Simulation summary

Compound, Space group, System, Functional, Remark, Result
ordered ZrSb₀.₅P₀.₅, P6₃/mmc, conduction electrons, HSE06 + spin-orbit coupling, -, maximum PF/τ at room temperature 6.1 ×10¹⁰ W/(m K² s); maximum PF/τ at 600 K 13 ×10¹⁰ W/(m K² s); maximum PF/τ at 900 K 21 ×10¹⁰ W/(m K² s)
O₆S₂Sn, P2₁/c, conduction electrons, HSE06 + spin-orbit coupling, -, maximum PF/τ at 600 K 25 ×10¹⁰ W/(m K² s); maximum PF/τ at 900 K 41 ×10¹⁰ W/(m K² s)
FO₂P, P2₁2₁2₁, holes, r2SCAN + spin-orbit coupling, "The holes are so heavy that they may hop rather than move in bands, which the calculation assumes", maximum PF/τ at room temperature 17 ×10¹⁰ W/(m K² s); maximum PF/τ at 600 K 22 ×10¹⁰ W/(m K² s); maximum PF/τ at 900 K 21 ×10¹⁰ W/(m K² s)
O₃Sn₂, C2/m, holes, HSE06 + spin-orbit coupling, -, maximum PF/τ at room temperature 19 ×10¹⁰ W/(m K² s); maximum PF/τ at 600 K 38 ×10¹⁰ W/(m K² s); maximum PF/τ at 900 K 51 ×10¹⁰ W/(m K² s)